DFT results

CuMg5O6 (Cmmm, no. 65) by PBEsol → unit cell volume 223.0 Å³, number of atoms in the cell 24
ordered Si0.5Sn0.5 (P3m1, no. 156) by r²SCAN → unit cell volume 1034 Å³, number of atoms in the cell 38
Ta3V2 (R-3m, no. 166) by r2SCAN+D3(BJ)-ATM → unit cell volume (hexagonal axes, 15 atoms) 240.8 Å³, volume per atom 16.06 Å³
AlCr3S4 (Pm-3m, no. 221) by r²SCAN → unit cell volume (Z = 1) 130.2 Å³, volume per atom 16.27 Å³
Co11Ni2Ga3 (R-3m) by r²SCAN → unit cell volume (hexagonal axes) 546.7 Å³, number of formula units Z 3
H2MgO2 (Fd-3m, no. 227) by r²SCAN → unit cell volume 729.6 Å³, number of atoms in the cell 80, volume per atom 9.120 Å³
AlF4K (P21/c, no. 14) by r²SCAN → unit cell volume 155.0 Å³, number of formula units Z 2
zinc-blende CdTe (F-43m, no. 216) by r²SCAN → unit cell volume 282.1 Å³, number of atoms in the cell 8